Simulation summary

Calculations on MgSc2VO6 (P1) with r²SCAN+U and HSE06 (remark: signs depend on the cell's orientation) yield a piezoelectric modulus e31 of 0.92 C/m², a piezoelectric modulus e32 of 0.76 C/m², a piezoelectric modulus e33 of 1.47 C/m², a piezoelectric modulus e34 of -0.20 C/m², a piezoelectric modulus e35 of -0.29 C/m² and a piezoelectric modulus e36 of -0.25 C/m².

With r²SCAN, from the optical spectrum, we obtain for CsMo3S3 (P63/m, No. 176) a free-carrier plasma energy of 1.74 eV.

With HSE, we obtain for Ta8Cd (I4/mmm, No. 139) an electronic density of states near the Fermi level (within about 0.2 eV) of 0.658 states/eV per atom.

With r²SCAN, we obtain for SrNiIrP2 (I-4m2, No. 119) a R at λ = 450 nm of 32 %, a R at λ = 550 nm of 34 %, a R at λ = 633 nm of 49 % and a R at λ = 650 nm of 51 %.

Calculations on Rb2PdF6 (P-3m1, No. 164) with SevenNet-l3i5 (machine-learned potential) yield a C44 of 5.14 GPa, a Poisson's ratio (Voigt–Reuss–Hill average) of 0.329, a vL (polycrystal) of 2.718 km s⁻¹, a polycrystalline shear wave velocity of 1.373 km s⁻¹ and a Debye temperature from elastic wave velocities of 176.6 K.

With r²SCAN+rVV10, we obtain for RbCaAs (P4/nmm, No. 129) (evaluated at temperature T = 300 K) a median speed of the phonons responsible for heat conduction along the easiest heat-flow direction of 1.4 km s⁻¹ and a median lifetime of phonons carrying heat along the best-conducting direction of 3.3 ps.

Calculations on negative charge carriers (e⁻) in ErAgSi (P-62m, No. 189) with HSE yield an absolute Seebeck coefficient S(T = 900 K) at doping level N = 1e+18 cm⁻³ of -13 μV/K, an absolute Seebeck coefficient S(T = 900 K) at doping level N = 1e+19 cm⁻³ of -14 μV/K, an absolute Seebeck coefficient S(T = 900 K) at doping level N = 1e+20 cm⁻³ of -20 μV/K and an absolute Seebeck coefficient S(T = 900 K) at doping level N = 1e+21 cm⁻³ of -38 μV/K.

Calculations on Co2AlSi (P4/mmm, No. 123) with GGA-PBEsol yield a computed bandgap of 0.0 eV.

Calculations on the (010) surface of PrRe4Si2 (Cmmm) with r²SCAN yield a workfunction of 2.1 eV.

With PET-MAD-S 1.6+D3(BJ) (machine-learned potential), we obtain for Li2GeSe3 (Imm2, No. 44) ((001)-plane biaxial strain: -1%) a lowest q = 0 optical phonon frequency ν_opt (minus sign if imaginary) of 47.77 1/cm.

Calculations on Pb2(AsF6)(HF2)F2 (P-1, No. 2) with r²SCAN+rVV10 yield a mh* at 13° from [110] of 2.2 m0, a mh* at 31° from [1−1−1] of 3.0 m0 and a mh* at 8° from [1−11] of 5.9 m0.

Calculations on Sc5MgIr6 (Immm, No. 71) with r²SCAN yield a wavelength of the reflectance dip of 410 nm and a reflectance at the local minimum of the reflection spectrum of 30 %.